| compound | symmetry | theory | remark | result |
|---|---|---|---|---|
| Ag2HgSnS4 | I-42m | PET-OMat-S (machine-learned potential) | - | conventional cell volume (Z = 2) 406.1 Å³ |
| IBr | P21/c | HSE06+D3(BJ) | doubtful: it relaxed to a cell whose proportions differ from the given one's by over 8% | conventional cell volume 580.4 Å³; number of atoms in the cell 16 |
| Ag7Zr6F31 | R-3 | r²SCAN | - | conventional cell volume (hexagonal axes) 1645 Å³; number of atoms in the cell 132 |
| Mo4W5 | C2/m | r²SCAN | - | conventional cell volume 285.4 Å³; number of formula units Z 2; volume per atom 15.85 Å³ |